First-principles data

According to r2SCAN meta-GGA, Sr₃YSn₁₂ in P4/mmm, no. 123 has a C11 of 75.2 GPa, a C12 of 35.5 GPa, a C13 of 35.0 GPa, a C33 of 77.5 GPa, a C44 of 32.4 GPa and a C66 of 29.5 GPa.
At the r2SCAN meta-GGA level, NbFe3Ni12 in P4/mmm shows a bulk modulus of 217 GPa.